Calculated properties

- BaErCuS3 (Cmcm, no. 63): r2SCAN + spin-orbit coupling undoped thermopower S at 900 K with relaxation time inversely proportional to the DOS -735 μV/K
- HgGa2Se2S2 (C2, no. 5): r2SCAN+rVV10 formation energy relative to the convex hull 3 meV atom⁻¹, cohesive energy of the solid 3.26 eV atom⁻¹, density 5.57 g/cm³, formation enthalpy with spin-orbit coupling -0.638 eV atom⁻¹
- La6FeTe2 (P-62m, no. 189): DFT (r2SCAN) average Fe spin magnetic moment within the atomic sphere 2.54 Bohr magnetons
- ZnBeSe2 (I-42d): DFT (PBEsol) frequency of the lowest Γ-point optical mode (negative values denote imaginary frequencies) 84.78 cm-1, average ε_∞ 6.725, directionally averaged long-wavelength refractive index 2.593, optical anisotropy Δn (n_e − n_o) -0.037
- Ca4Rh3C5 (C2/m, no. 12): DFT (r2SCAN) mean atomic volume 16.9 A^3/atom
- cubic perovskite RbPbF3 (Pm-3m, no. 221): DFT (r2SCAN) Pugh's ductility index (B/G) 2.85, longitudinal sound velocity v_L 3.56 km/s, transverse elastic wave velocity v_t 1.74 km/s, Debye sound velocity v_D 1.95 km/s, Debye temp. 207 K, theoretical minimum κ_L 0.50 W/(m K)
- Ba3Pt2Zn2As4 (P-3m1, no. 164): r2SCAN+rVV10 (remark: metallic, and in good metals electrons carry most of the heat) Pugh's ductility index (B/G) 2.14, longitudinal sound velocity v_L 3.92 km/s, transverse elastic wave velocity v_t 2.10 km/s, Debye sound velocity v_D 2.35 km/s, Debye temp. 239 K, theoretical minimum κ_L 0.53 W/(m K)
- MgPtAu2 (I-4m2, no. 119): DFT (r2SCAN) elastic constant C11 201 GPa, elastic constant C12 135 GPa, elastic constant C13 124 GPa, elastic constant C33 204 GPa, elastic constant C44 57.4 GPa, elastic constant C66 78.1 GPa